Computed values

[DFT-r2SCAN] Al5Pd6 (space group Immm, no. 71), N in an interstitial position (N_{i}): volume that one added N atom takes up = 4.3 Å³, change of the cell's net moment with one N atom added = 0.00 μB